{"formula": "cubic intermetallic Cd₃In", "sg": "Pm-3m", "xc": "r2SCAN meta-GGA", "net magnetic moment [μB per atom]": 0.00}
{"formula": "orthorhombic strontium pyroniobate", "sg": "Cmc2₁", "xc": "r2SCAN meta-GGA", "net magnetic moment [μB per atom]": 0.00}
{"formula": "K3NpO4(OH)2", "sg": "Pccn", "xc": "r2SCAN meta-GGA", "net magnetic moment [μB per atom]": 0.00}
{"formula": "trigonal zinc phosphorus triselenide", "sg": "P-31c", "xc": "HSE06+D3", "net magnetic moment [μB per atom]": 0.00}
{"formula": "trigonal N2 Se1 Th2", "sg": "P-3m1", "xc": "HSE06 hybrid DFT", "net magnetic moment [μB per atom]": 0.00}
{"formula": "hexagonal CsLiAlF₅ (cesium lithium aluminum fluoride)", "sg": "P-6m2", "xc": "r2SCAN meta-GGA", "net magnetic moment [μB per atom]": 0.00}
{"formula": "Ti2FeH2", "sg": "I4/mmm", "xc": "DFT (PBE)", "net magnetic moment [μB per atom]": 0.00}
{"formula": "Li2CdZnF6", "sg": "R-3", "xc": "r2SCAN meta-GGA", "net magnetic moment [μB per atom]": 0.00}
{"formula": "hexagonal Cr1 Sb1 Te1 Zn1", "sg": "P6₃mc", "xc": "r2SCAN meta-GGA", "remark": "the magnetic order is undecided", "net magnetic moment [μB per atom]": 0.76}
{"formula": "cubic B1 Ni2 O4", "sg": "Fd-3m", "xc": "r2SCAN meta-GGA", "net magnetic moment [μB per atom]": 0.43}
{"formula": "orthorhombic KBa₂CrTe₅ (potassium barium chromium telluride)", "sg": "Cmcm", "xc": "r2SCAN+rVV10", "remark": "the magnetic order is undecided", "net magnetic moment [μB per atom]": 0.32}
{"formula": "cubic intermetallic Sr₃In", "sg": "Fm-3m", "xc": "r2SCAN meta-GGA", "net magnetic moment [μB per atom]": 0.00}
{"formula": "Cs2Na3InO4", "sg": "Ibam", "xc": "r2SCAN meta-GGA", "net magnetic moment [μB per atom]": 0.00}
{"formula": "LaTaO4", "sg": "Cmc21", "xc": "r2SCAN+rVV10", "net magnetic moment [μB per atom]": 0.00}
{"formula": "KGa3", "sg": "I-4m2", "xc": "DFT (PBE)", "net magnetic moment [μB per atom]": 0.00}
{"formula": "CaMgZn", "sg": "Pnma", "xc": "DFT (PBEsol)", "net magnetic moment [μB per atom]": 0.00}
{"formula": "cubic Na₃Rh₄Si₄ (sodium rhodium silicide)", "sg": "I-43m", "xc": "r2SCAN meta-GGA", "net magnetic moment [μB per atom]": 0.00}
{"formula": "orthorhombic intermetallic IrBe₂", "sg": "Cmcm", "xc": "r2SCAN meta-GGA", "net magnetic moment [μB per atom]": 0.00}
{"formula": "tetragonal tungsten(V) oxytribromide", "sg": "P4₂/mnm", "xc": "r2SCAN+U+rVV10", "net magnetic moment [μB per atom]": 0.00}
{"formula": "rocksalt manganous oxide", "sg": "Fm-3m", "xc": "r2SCAN meta-GGA", "net magnetic moment [μB per atom]": 0.00}
{"formula": "tetragonal intermetallic KAg₂Sn₂", "sg": "I4/mmm", "xc": "DFT (PBEsol)", "net magnetic moment [μB per atom]": 0.00}
{"formula": "orthorhombic digold sulfide", "sg": "Pbcm", "xc": "r2SCAN+rVV10", "net magnetic moment [μB per atom]": 0.00}
{"formula": "tetragonal As1 S1 Sb2 Th2", "sg": "P4mm", "xc": "r2SCAN+rVV10", "net magnetic moment [μB per atom]": 0.00}
{"formula": "trigonal Mg₂Zn₂Ta₂O₉ (magnesium zinc tantalum oxide)", "sg": "P-3c1", "xc": "r2SCAN+rVV10", "net magnetic moment [μB per atom]": 0.00}